With r2SCAN, we obtain for tetragonal As4 Ga1 Si1 Zn2 [#121] an ε_2^inter(0.5 eV) of 19, an ε_2^inter(0.75 eV) of 6.9, an ε_2^inter(1 eV) of 4.7, an ε_2^inter(1.25 eV) of 4.0, an ε_2^inter(1.5 eV) of 3.4 and an ε_2^inter(2 eV) of 1.5.
With r2SCAN, we obtain for CsCl-type LuHg an elastic constant C11 of 109 GPa, an elastic constant C12 of 67.8 GPa and an elastic constant C44 of 46.9 GPa.
Calculations on orthorhombic O3 Sc1 Y1 [#73] with r2SCAN yield a mass-specific heat capacity at 300 K of 0.548 J/(g K).
Calculations on apatite-type Pb5V3O12Cl with r2SCAN yield an average Bader volume per Pb atom of 21.4 Å3, an average Bader volume per V atom of 7.6 Å3, an average Bader volume per O atom of 15.5 Å3 and an average Bader volume per Cl atom of 27.4 Å3.
With MACE-MPA-0 (machine-learned potential), we obtain for rhombohedral Fe1 Mo1 Ti3 V3 [#148] (remark: doubtful: it relaxed to a cell whose proportions differ from the given one's by over 8%) an average volume per atom of 14.3 Å³ per atom.
Calculations on Sr2IrIn2 [C2/m] with r2SCAN yield a formation energy per atom of -0.48 eV atom⁻¹.
With r2SCAN, we obtain for tetragonal Cr1 N1 Pt1 Ti2 [#123] a Ti 3d electron count per atom (filled states) of 2.7, an occupied Ti 3d band center relative to the Fermi level of -2.72 eV, a Cr 3d electron count per atom (filled states) of 4.8, an occupied Cr 3d band center relative to the Fermi level of -2.73 eV, a Pt 5d electron count per atom (filled states) of 8.9 and an occupied Pt 5d band center relative to the Fermi level of -3.94 eV.
With r2SCAN with HSE06 band edges, we obtain for F on O's site in Sb2O3 [Pccn] (site 4c at 0.25 0.25 0.52, in the growth that favours it most) a formation energy with the Fermi level at midgap of -0.12 eV.